DFT results

crystal	symmetry	functional	highest zone-centre line's slope with pressure [cm⁻¹ per GPa]	highest zone-centre line's Grüneisen parameter	least Grüneisen parameter of a zone-centre line above 50 cm⁻¹	bulk modulus under hydrostatic pressure [GPa]	highest vibration at Γ, without the longitudinal shift [cm⁻¹]
CaCuH3	Pm-3m	DFT (r2SCAN)	21.91	1.48	0.78	81	1200